Computed values

- Sr2Ir7In12 (P-6): r2SCAN meta-GGA ΔE_hull 31 meV atom⁻¹, cohesive energy of the solid 4.25 eV/atom, density of states at the Fermi energy 0.51 per eV per atom, γ_band 25.4 mJ/(mol K²), D_calc 10.86 g/cm^3, formation energy per atom including spin-orbit coupling -0.314 eV/atom
- YCoSn3 (Cmmm): r2SCAN meta-GGA ΔE_hull 61 meV atom⁻¹, cohesive energy of the solid 4.05 eV/atom, density of states at the Fermi energy 0.55 per eV per atom, γ_band 6.50 mJ/(mol K²), D_calc 7.26 g/cm^3, formation energy per atom including spin-orbit coupling -0.324 eV/atom
- Ti4W (P21/m): r2SCAN meta-GGA ΔE_hull 81 meV atom⁻¹, cohesive energy of the solid 5.28 eV/atom, density of states at the Fermi energy 1.23 per eV per atom, γ_band 14.50 mJ/(mol K²), D_calc 7.39 g/cm^3, formation energy per atom including spin-orbit coupling 0.065 eV/atom
- La4Au3Sb8 (P-4m2): r²SCAN+rVV10 ΔE_hull 26 meV atom⁻¹, cohesive energy of the solid 4.29 eV/atom, density of states at the Fermi energy 0.30 per eV per atom, γ_band 10.6 mJ/(mol K²), D_calc 8.58 g/cm^3, formation energy per atom including spin-orbit coupling -0.914 eV/atom
- Y6As3P2S (C2/m): r2SCAN meta-GGA ΔE_hull 8 meV atom⁻¹, cohesive energy of the solid 5.53 eV/atom, density of states at the Fermi energy 0.16 per eV per atom, γ_band 4.6 mJ/(mol K²), D_calc 5.02 g/cm^3
- Y3Ni7Ga2 (R-3m): r2SCAN meta-GGA ΔE_hull 24 meV atom⁻¹, cohesive energy of the solid 4.69 eV/atom, density of states at the Fermi energy 0.62 per eV per atom, γ_band 17.4 mJ/(mol K²), D_calc 7.61 g/cm^3
- ScCu5Zn7 (Imm2): r2SCAN meta-GGA ΔE_hull 6 meV atom⁻¹, cohesive energy of the solid 2.79 eV/atom, density of states at the Fermi energy 0.41 per eV per atom, γ_band 12.5 mJ/(mol K²), D_calc 7.68 g/cm^3
- Pd2PtAg (R-3m): r2SCAN meta-GGA ΔE_hull 31 meV atom⁻¹, cohesive energy of the solid 4.22 eV/atom, density of states at the Fermi energy 0.99 per eV per atom, γ_band 9.36 mJ/(mol K²), D_calc 13.83 g/cm^3, formation energy per atom including spin-orbit coupling -0.037 eV/atom
- MnTi3S6 (R-3): r2SCAN meta-GGA ΔE_hull 0.0 meV atom⁻¹, cohesive energy of the solid 5.01 eV/atom, density of states at the Fermi energy 0.44 per eV per atom, γ_band 10.5 mJ/(mol K²), D_calc 3.54 g/cm^3; vs measured: Mn0.3333TiS2 (alloy): Sommerfeld coefficient 90 mJ/(mol K²)
- LaNbPO (P4/nmm): r2SCAN meta-GGA ΔE_hull 65 meV atom⁻¹, cohesive energy of the solid 6.34 eV/atom, density of states at the Fermi energy 0.47 per eV per atom, γ_band 4.40 mJ/(mol K²), D_calc 6.11 g/cm^3
- Cu2MgInS4 (I-42m): r2SCAN meta-GGA ΔE_hull 49 meV atom⁻¹, cohesive energy of the solid 3.74 eV/atom, density of states at the Fermi energy 0.65 per eV per atom, γ_band 12.16 mJ/(mol K²), D_calc 3.97 g/cm^3
- BaLaTi2O5 (P4/mmm): r²SCAN+U ΔE_hull 32 meV atom⁻¹, density of states at the Fermi energy 0.29 per eV per atom, γ_band 6.12 mJ/(mol K²), D_calc 6.13 g/cm^3